Simulation summary

We ran PBE on IrAl₃ (Pmm2) and found that its cell volume is 58.53 Å³ and its number of atoms in the cell is 4.

We ran r2SCAN on Zn₂MoO₄(SeO₃) (P2₁) and found that its unit cell volume is 306.0 Å³ and its number of atoms in the cell is 22.

When MoZn3 (P4/mmm) is calculated with HSE06, the unit-cell volume is 58.92 Å³ and the number of atoms in the cell is 4.

When CeCrN₂H (P4/mmm) is calculated with r2SCAN, the unit cell volume is 51.50 Å³, the number of atoms in the cell is 5 and the volume per atom is 10.30 Å³.